DFT results

| Formula | Symmetry | Functional | Remark | top zone-centre optical mode [cm^-1] |
|---|---|---|---|---|
| KVS2 | R3m | PET-OMat-S (machine-learned potential) | without LO-TO splitting | 293 |
| SrCu2SiS4 | I-42m | HISS | without LO-TO splitting | 548 |